Th4Mn6Ge4C3 (C2/m, no. 12) was studied in r²SCAN, where its unit cell volume equals 593.6 Å³ and its number of atoms in the cell equals 34. Mg4Ir2GeSi (P-6m2, no. 187) was studied in PET-OMat-S (machine-learned potential), where its unit cell volume equals 138.4 Å³ and its number of formula units Z equals 1. Within PBEsol, AlCu3 (R-3m) is found to have a unit cell volume (hexagonal axes, Z = 3) of 143.7 Å³ and a volume per atom of 11.98 Å³. BaAu2As2 (P21/m, no. 11) was studied in HSE03+SOC, where its unit cell volume equals 229.7 Å³, its number of atoms in the cell equals 10 and its volume per atom equals 22.97 Å³. FePd (Pmma) was studied in PBEsol, where its unit cell volume (Z = 2) equals 52.71 Å³. boron antimonide (BSb) (F-43m, no. 216) was studied in r²SCAN-L, where its unit cell volume (Z = 4) equals 145.4 Å³ and its volume per atom equals 18.17 Å³. Within r²SCAN, Sc2O2S (C2/c) is found to have a unit cell volume of 278.1 Å³ and a number of atoms in the cell of 20. SbAlPAs (Cm, no. 8) was studied in r²SCAN, where its unit cell volume (Z = 4) equals 389.2 Å³.